Computed values

| crystal | space group | system | method | result |
|---|---|---|---|---|
| SiN2 | Pa-3 | +2% uniaxial strain along [111] | LDA | lowest optical phonon at the zone centre (negative if imaginary) 403.4 cm⁻¹; mean electronic relative permittivity 5.518; long-wavelength refractive index (mean over directions) 2.349; birefringence (extraordinary less ordinary index) 0.029 |
| CaC2-III | C2/m, No. 12 | - | vdW-DF3-opt1 | lowest optical phonon at the zone centre (negative if imaginary) 94.34 cm⁻¹ |
| BaSrAl2Ga2O8 | P-3 | -0.5% biaxial strain in the (0001) plane | PBEsol | lowest optical phonon at the zone centre (negative if imaginary) 62.24 cm⁻¹; mean electronic relative permittivity 3.321; long-wavelength refractive index (mean over directions) 1.822; birefringence (extraordinary less ordinary index) -0.049 |
| tetragonal rutile VO2 | - | at a pressure of 2.5 GPa | r²SCAN | lowest optical phonon at the zone centre (negative if imaginary) -284.5 cm⁻¹ |